Simulation summary

monoclinic CaSc2Se4 [P2/m, monoclinic] by r2SCAN+rVV10 -> Fröhlich coupling constant for electrons 1.25, large electron polaron binding energy 44.3 meV, Fröhlich polaron coupling constant α_h of valence-band holes 1.15, E_b of the large hole polaron 40.6 meV, ⟨ħω_LO⟩ 35 meV, zero-frequency permittivity ε(0) used in polaron modelling 16.1
tetragonal Zn2SnSe4 [I-4, tetragonal] by r2SCAN+rVV10 -> Fröhlich coupling constant for electrons 0.38, large electron polaron binding energy 9.8 meV, Fröhlich polaron coupling constant α_h of valence-band holes 0.73, E_b of the large hole polaron 18.9 meV, ⟨ħω_LO⟩ 25 meV, zero-frequency permittivity ε(0) used in polaron modelling 10.4
KGeIF2 [P21/m] by r2SCAN+rVV10 -> Fröhlich coupling constant for electrons 4.68, large electron polaron binding energy 127.3 meV, Fröhlich polaron coupling constant α_h of valence-band holes 6.85, ⟨ħω_LO⟩ 25 meV, zero-frequency permittivity ε(0) used in polaron modelling 6.7
tetragonal NaAuF4 [I4/mcm, tetragonal] by DFT (r2SCAN) -> Fröhlich coupling constant for electrons 7.03, ⟨ħω_LO⟩ 37 meV, high-frequency relative permittivity used in polaron modelling 2.48, zero-frequency permittivity ε(0) used in polaron modelling 4.9
orthorhombic BaY2Te4 [Pnma, orthorhombic] by r2SCAN+rVV10 -> Fröhlich coupling constant for electrons 1.20, large electron polaron binding energy 25.7 meV, Fröhlich polaron coupling constant α_h of valence-band holes 1.38, E_b of the large hole polaron 30.5 meV, ⟨ħω_LO⟩ 21 meV, zero-frequency permittivity ε(0) used in polaron modelling 15.1
GaSn2TaO8 [P2] by DFT (r2SCAN) -> Fröhlich coupling constant for electrons 1.33, large electron polaron binding energy 102.1 meV, Fröhlich polaron coupling constant α_h of valence-band holes 5.26, E_b of the large hole polaron 428.7 meV, high-frequency relative permittivity used in polaron modelling 4.47, zero-frequency permittivity ε(0) used in polaron modelling 17.7
HgZn3Se4 [P-43m] by DFT (r2SCAN) -> Fröhlich coupling constant for electrons 0.41, large electron polaron binding energy 8.8 meV, Fröhlich polaron coupling constant α_h of valence-band holes 1.15, E_b of the large hole polaron 25.2 meV, ⟨ħω_LO⟩ 22 meV, high-frequency relative permittivity used in polaron modelling 7.47
tetragonal RbBrF4 [I4/mcm, tetragonal] by DFT (r2SCAN) -> Fröhlich coupling constant for electrons 6.88, Fröhlich polaron coupling constant α_h of valence-band holes 24.10, ⟨ħω_LO⟩ 33 meV, high-frequency relative permittivity used in polaron modelling 2.22, zero-frequency permittivity ε(0) used in polaron modelling 5.4
LuBi2O4Cl [P4/mmm] by DFT (r2SCAN) -> Fröhlich coupling constant for electrons 1.43, large electron polaron binding energy 69.0 meV, ⟨ħω_LO⟩ 48 meV, high-frequency relative permittivity used in polaron modelling 5.11, zero-frequency permittivity ε(0) used in polaron modelling 23.2
tetragonal La2AlO3N [I4mm, tetragonal] by DFT (r2SCAN) -> Fröhlich coupling constant for electrons 1.52, large electron polaron binding energy 104.8 meV, Fröhlich polaron coupling constant α_h of valence-band holes 2.59, E_b of the large hole polaron 182.5 meV, high-frequency relative permittivity used in polaron modelling 5.42, zero-frequency permittivity ε(0) used in polaron modelling 32.1
tetragonal Li2Cd2AsI3 [P-4m2, tetragonal] by r2SCAN+rVV10 -> Fröhlich coupling constant for electrons 0.97, large electron polaron binding energy 21.2 meV, ⟨ħω_LO⟩ 21 meV, zero-frequency permittivity ε(0) used in polaron modelling 7.4
rhombohedral Mg2Zn3Se5 [R3m, rhombohedral] by DFT-PBE -> Fröhlich coupling constant for electrons 0.42, large electron polaron binding energy 13.3 meV, Fröhlich polaron coupling constant α_h of valence-band holes 1.24, E_b of the large hole polaron 40.8 meV, high-frequency relative permittivity used in polaron modelling 6.18, zero-frequency permittivity ε(0) used in polaron modelling 9.4